With r2SCAN, we obtain for La3Ir4Zn4 in Immm an imaginary part of the interband dielectric function at 0.5 eV of 52, an imaginary part of the interband dielectric function at 0.75 eV of 47, an imaginary part of the interband dielectric function at 1 eV of 38, an imaginary part of the interband dielectric function at 1.25 eV of 37, an imaginary part of the interband dielectric function at 1.5 eV of 36 and an imaginary part of the interband dielectric function at 2 eV of 29. With strained cells' levels (r2SCAN, without spin-orbit coupling), we obtain for uklonskovite (NaMg(SO4)F·2H2O) a hole deformation potential Ξ_h of 1.7 eV.